Computed values

When La$_{2}$CuTe$_{4}$ (space group P2$_{1}$/m) is calculated with r2SCAN+rVV10, the ratio of the highest to the intermediate plasma energy ħω_p is 17.7.
When Ba$_{3}$Ge$_{3}$H$_{2}$ (space group C2/m) is calculated with r2SCAN+rVV10, the ratio of the highest to the intermediate plasma energy ħω_p is 9.0.